crystal  space group  theory  hull distance [meV per atom]  cohesion energy [eV per atom]  total density of states (TDOS) at EF [per eV per atom]  γ_bare [mJ/(mol K²)]  D_calc [g/cm^3]  energy of formation including the spin-orbit interaction [eV per atom]
ScZrRuIr  F-43m, cubic  DFT (r2SCAN)  0.0  6.71  0.23  2.20  10.5  -0.920